Calculated properties

RbHClF in #31
functional: r2SCAN, of the electrons alone, at long wavelengths
refr. index: 1.446
refractive index anisotropy (Δn): 0.028

CsNbB2O6 in #31
functional: r2SCAN, of the electrons alone, at long wavelengths
refr. index: 1.798
refractive index anisotropy (Δn): 0.075

CeHfO4 in #4
functional: r2SCAN, of the electrons alone, at long wavelengths
refr. index: 2.445
refractive index anisotropy (Δn): 0.044

MgHg2Cd2Te5 in I-4m2
functional: r2SCAN, of the electrons alone
refr. index: 2.980
refractive index anisotropy (Δn): 0.139